compound & symmetry & method & result \\
\hline
sodium lithium phosphide (NaLi2P) & Fm-3m & mBEEF & volume of the unit cell 233.3 Å³; number of atoms in the cell 16 \\
VWZn intermetallic & P3m1 & LDA & conventional cell volume (3 atoms) 41.11 Å³ \\
Zr3SnSe6Te2 & P1 & rev-vdW-DF2 & unit cell volume (Z = 1) 333.9 Å³ \\
HfTiVN3 & P3m1 & PET-MAD-S 1.6 (machine-learned potential) & cell volume 59.97 Å³; number of formula units Z 1 \\
alpha-Cs3Sb2Cl9 & P321 & r2SCAN+D4 & volume of the conventional unit cell (14 atoms) 461.9 Å³; volume per atom 32.99 Å³ \\
strontium iridium arsenide (SrIr2As2) & I4/mmm & r2SCAN & unit cell volume (Z = 2) 202.0 Å³ \\
hafnium palladium nitride (Hf2PdN) & R3m & PBEsol & unit cell volume (hexagonal axes) 178.0 Å³; number of formula units Z 3 \\
RbSnSb & R3m & mBEEF & cell volume V (hexagonal axes, Z = 3) 358.7 Å³; volume per atom 39.86 Å³ \\